Calculations on ClMn₂O₄P (space group Pna2₁) with r2SCAN+U yield an average Mn vibrational frequency ω_av of 175 cm^-1, an average P vibrational frequency ω_av of 638 cm^-1, an average O vibrational frequency ω_av of 499 cm^-1 and an average Cl vibrational frequency ω_av of 160 cm^-1.
Calculations on InLuO₃ (space group P6₃cm) with DFT-r2SCAN yield an average Lu vibrational frequency ω_av of 129 cm^-1, an average In vibrational frequency ω_av of 184 cm^-1 and an average O vibrational frequency ω_av of 424 cm^-1.
With DFT-r2SCAN, we obtain for S₂Si (space group Pna2₁) an average Si vibrational frequency ω_av of 386 cm^-1 and an average S vibrational frequency ω_av of 260 cm^-1.
Calculations on AgF₅Ge (space group C2/c) with DFT-r2SCAN yield an average Ag vibrational frequency ω_av of 79 cm^-1, an average Ge vibrational frequency ω_av of 302 cm^-1 and an average F vibrational frequency ω_av of 326 cm^-1.